First-principles data

Task: estimate the AMSET without the carriers' screening of phonons (r2SCAN's bands fitted to HSE06's, with spin-orbit coupling) result for RbZnSO4Cl (#14).
Answer: mobility of electrons at 900 K by AMSET 3 cm²/(V s), peak power factor with electrons at 900 K by AMSET 1.4 μW/(cm K²), Seebeck coefficient with 10¹⁹ electrons per cm³ at 900 K by AMSET -355 μV/K, peak figure of merit with electrons at 900 K for an assumed lattice 0.11, mobility of electrons at 900 K by AMSET along the second-best axis 3 cm²/(V s) and rate at which polar phonons scatter electrons in the pure crystal at 900 K 1057.3 per ps

Task: estimate the r2SCAN+rVV10 result for C16H8Br2N2 (Cc).
Answer: hole mass (at 2° from c) 4.7 m_e, hole mass (along b) 12 m_e and hole mass (at 2° from the normal to the bc plane) 16 m_e

Q: What does r²SCAN give for AlMg2CuSe4 (#121) (calculated at 300 K)?
A: The frequency below which heat is carried in 100 nm grains (50%) is 47 cm-1 and the frequency below which heat is carried in 100 nm grains (90%) is 122 cm-1.

Q: What does r2SCAN+rVV10 give for La4PNSe2 (#10)?
A: The elastic constant (C46) is 19.7 GPa.

Q: What does MS-PBEl give for the (110) facet of InFrO2 (#122) (d_slab = 11.2 Å)?
A: The computed smallest direct gap is 1.777 eV.

Task: estimate the r2SCAN+rVV10 result for TiBaTe3 (#194).
Answer: permittivity at 633 nm (ε1) 5.8 and permittivity at 633 nm (ε2) 7.2

Q: What does r2SCAN+U give for a statistically disordered mixed crystal of Fe0.25Al0.75F3 (#167)?
A: The mixing energy is 11.3 meV/atom, the interaction parameter is 0.241 eV per shared site, the net spin moment is 0.00 μB/atom, the density is 3.39 g/cm³ and the volume above Vegard's law is -0.6 %.

Q: What does HSE06 give for ZrCu2Ga (Fm-3m) (-1.5% uniaxial strain along [111])?
A: The computed band gap is 0.00 eV.

Task: estimate the r²SCAN result for the (101) facet of Fe4MnB2P (#140) (terminated by half a layer of P over Fe).
Answer: tensile surface stress averaged over directions 2.0 N/m

Q: What does GFN1-xTB (tight binding) give for ZnCu2Br4 (#111)?
A: The lowest optical phonon at the zone centre (negative if imaginary) is 57.66 cm⁻¹.

Q: What does r²SCAN give for Zn8Au6Pd (#148)?
A: The field gradient Vzz (Pd) is 2.38 ×10²¹ V/m², the field gradient's asymmetry (Pd) is 0.00, the quadrupole coupling size (Pd) is 37.9 MHz and the highest NQR line (Pd) is 11.4 MHz.

Task: estimate the r²SCAN result for Al5ZnFe4 (#47).
Answer: resistivity times mean free path along worst axis 38.9 ×10⁻¹⁶ Ω m²

Q: What does r²SCAN give for Cu4PtCa (#187)?
A: The nearest neighbours (Cu–Cu) is 2.48 Å, the nearest neighbours (Pt–Cu) is 2.55 Å and the nearest neighbours (Ca–Pt) is 2.93 Å.

Task: estimate the r2SCAN+rVV10 shifted to the HSE06 gap result for C9H12ClCuN5O6 (P-1).
Answer: refractive index at long wavelengths 1.75, electronic permittivity 3.06, refractive index at 589 nm 1.80, birefringence at long wavelengths 0.423, birefringence at 589 nm 0.483 and Abbe number 21

Task: estimate the r2SCAN shifted to the HSE06 gap result for Cu2YGdO2Te2 (#99).
Answer: refractive index at long wavelengths 2.80, electronic permittivity 7.84, refractive index at 589 nm 3.09, birefringence at long wavelengths 0.032, birefringence at 589 nm 0.077 and onset of direct absorption at 1 per μm 2.36 eV

Task: estimate the r²SCAN result for RuPdZnGa (Pmmm).
Answer: states at the Fermi level 0.33 per eV per atom

Q: What does PBEsol give for Mn2TaHf (#123)?
A: The reflectance at 589 nm is 59.64 % and the refractive index at 193 nm is 1.371.

Q: What does HSE06 give for Sn8Ti3GeO16 (#21)?
A: The computed band gap is 1.95 eV.

Task: estimate the r²SCAN result for Na5RbAs2 (#71).
Answer: computed smallest direct gap 0.202 eV

Task: estimate the r2SCAN+rVV10 result for Bi2SrAs2 (#166).
Answer: exfoliation energy 47.2 meV/Å², exfoliation energy 172 meV/atom, layer states at Fermi level 0.65 per eV per atom, layer work function 3.93 eV and layer thickness between outermost nuclei 6.07 Å

Task: estimate the r²SCAN result for Hf2ZrN4 (Cmcm) (at 300 K).
Answer: lattice thermal conductivity (a) 20 W/(m K), lattice thermal conductivity (b) 9.9 W/(m K) and lattice thermal conductivity (c) 8.4 W/(m K)

Q: What does RPA@r2SCAN give for Ni4TiZr (#65)?
A: The energy of mixing from TiNi2 and ZrNi2 in the I4/mmm structure is 15.27 meV/atom.

Task: estimate the DD-RSH-CAM result for Cd_Ga in monoclinic Ga2O3 (site multiplicity 4, Wyckoff letter i, coordinates 0.34, 0, 0.19).
Answer: transition level above valence band (0/-1) 2.17 eV and transition level below conduction band (0/-1) 3.56 eV

Task: estimate the r²SCAN result for Cu3Rh4Ni2 (#12).
Answer: energy of formation 0.07 eV/atom